When indium(II) sulfide (InS) [Pnnm, No. 58] is calculated with TASK, the computed E$_g$^dir − E$_g$ (TASK) is 0.30 eV.
We ran TASK on P$_2$S$_6$Zn [I-42d, No. 122] and found that its computed E$_g$^dir − E$_g$ (TASK) is 0.10 eV.